Calculated properties

* Se1 Te1 V1 in P3m1: PBE+D3(BJ) volume of the conventional unit cell (Z = 1) 63.44 Å³
* Pt1 S1 Se3 V1 in P3m1: PBE+D3(BJ) volume of the unit cell 116.3 Å³, number of atoms in the cell 6
* Mo3 Ti1 in R-3m: EAM (force field) cell volume (hexagonal axes) 192.1 Å³, number of formula units Z 3
* Ba1 S3 Zr1 in P6₃/mmc: PET-OMat-S (machine-learned potential) unit cell volume (Z = 2) 259.9 Å³
* Bi1 O2 in Pna2₁: r2SCAN cell volume (24 atoms) 355.4 Å³
* Cu2 Ge1 Te4 Zn1 in C2: SevenNet-l3i5 (machine-learned potential) cell volume 447.6 Å³, number of atoms in the cell 16, volume per atom 27.97 Å³
* PbTiO3 in C2/c: r2SCAN cell volume 634.8 Å³, number of formula units Z 8
* Ba1 F1 Ge1 in R-3m: HSE12s unit-cell volume (hexagonal axes, 18 atoms) 429.6 Å³